MgSc3Pt2 [P4/mmm, tetragonal]
functional: optB88-vdW
volume of the unit cell: 114.9 Å³
number of atoms in the cell: 6

Ni3Pt [I4/mmm]
functional: DFT (PBE)
volume of the unit cell (8 atoms): 97.60 Å³
volume per atom: 12.20 Å³

AgScSe2 [R-3m, rhombohedral]
functional: r2SCAN+rVV10
volume of the unit cell (hexagonal axes): 260.0 Å³
number of formula units Z: 3

KYNb2O6 [P4/mmm]
functional: MACE-MPA-0 (machine-learned potential)
volume of the unit cell: 132.4 Å³
number of formula units Z: 1
volume per atom: 13.24 Å³

RuCo4Si10 [I4/mmm, tetragonal]
functional: DFT (PBE)
volume of the unit cell: 397.6 Å³
number of formula units Z: 2

Li2B2S5 [Fmm2, orthorhombic]
functional: DFT (r2SCAN)
volume of the unit cell (Z = 4): 730.1 Å³

Ti2PdTe3Se3 [R3, rhombohedral]
functional: r2SCAN+rVV10
volume of the unit cell (hexagonal axes, 27 atoms): 671.1 Å³
volume per atom: 24.86 Å³

MgNi2Cu3 [R-3m, rhombohedral]
functional: DFT (r2SCAN)
volume of the unit cell (hexagonal axes): 426.4 Å³
number of atoms in the cell: 36

Hg2Zn3STe4 [R3m]
functional: Stillinger-Weber (force field)
volume of the unit cell (hexagonal axes): 847.5 Å³
number of formula units Z: 3

ordered ZrSe1.5S1.5 [Pm, monoclinic]
functional: r2SCAN+rVV10
volume of the unit cell: 179.3 Å³
number of atoms in the cell: 8

MnNi2Ga [Fm-3m]
functional: DFT (PBEsol)
volume of the unit cell: 186.3 Å³
number of formula units Z: 4
volume per atom: 11.64 Å³

Pb6HgSTe6 [R3m]
functional: DFT (r2SCAN)
volume of the unit cell (hexagonal axes, Z = 3): 1370 Å³

K2AuIBr4 [C2/m, monoclinic]
functional: DFT (r2SCAN)
volume of the unit cell: 565.9 Å³
number of formula units Z: 2

Cs2K2H3Br [Pmmm]
functional: DFT (LDA)
volume of the unit cell: 240.4 Å³
number of formula units Z: 1

Ge3S2Se2Te2 [P3m1]
functional: DFT (LDA)
volume of the unit cell: 194.5 Å³
number of atoms in the cell: 9

Mg2PtAuSnSb [R3m, rhombohedral]
functional: r2SCAN+rVV10
volume of the unit cell (hexagonal axes): 382.7 Å³
number of formula units Z: 3

SrOs2O7 [Cmcm, orthorhombic]
functional: DFT (r2SCAN)
volume of the unit cell (40 atoms): 494.0 Å³

CaNiO3 [P63mc, hexagonal]
functional: DFT (r2SCAN)
volume of the unit cell (Z = 2): 112.2 Å³

B19 TiPd
functional: rMS-RPBEl
volume of the unit cell (Z = 2): 62.14 Å³

RbAg2F3 [Immm]
functional: PET-MAD-S 1.6 (machine-learned potential)
volume of the unit cell (12 atoms): 205.8 Å³

L12 YPd3
functional: DFT (r2SCAN)
volume of the unit cell (4 atoms): 68.84 Å³

MgHg2ZnTe4 [P-4m2, tetragonal]
functional: DFT (r2SCAN)
volume of the unit cell: 265.7 Å³
number of formula units Z: 1

Ga2TeSe [R3m, rhombohedral]
functional: r2SCAN+rVV10
volume of the unit cell (hexagonal axes): 329.4 Å³
number of formula units Z: 3

PbGe2 [P-6m2, hexagonal]
functional: PET-OMat-S (machine-learned potential)
volume of the unit cell: 362.1 Å³
number of atoms in the cell: 12

TiNb6N7 [R-3m]
functional: DFT (PBEsol)
volume of the unit cell (hexagonal axes, Z = 3): 433.7 Å³

Ni3S2 [R32, rhombohedral]
functional: PET-OMAD-S (machine-learned potential)
volume of the unit cell (hexagonal axes): 192.4 Å³
number of atoms in the cell: 15
volume per atom: 12.83 Å³

ZrCu [Cm, monoclinic]
functional: DFT (r2SCAN)
volume of the unit cell: 277.6 Å³
number of formula units Z: 8

hcp Mg
functional: DFT (PBEsol)
volume of the unit cell (2 atoms): 45.00 Å³

HfSi [P63/mmc, hexagonal]
functional: DFT (PBEsol)
volume of the unit cell (Z = 2): 78.26 Å³

Ca3LaGdTh3Br24 [Pm, monoclinic]
functional: r2SCAN+rVV10
volume of the unit cell: 942.7 Å³
number of formula units Z: 1

PdPt2Al [P4/mmm]
functional: SevenNet-0 (machine-learned potential)
volume of the unit cell: 60.31 Å³
number of atoms in the cell: 4

LuBiAl2O6 [R32, rhombohedral]
functional: SevenNet-0 (machine-learned potential)
volume of the unit cell (hexagonal axes): 315.8 Å³
number of atoms in the cell: 30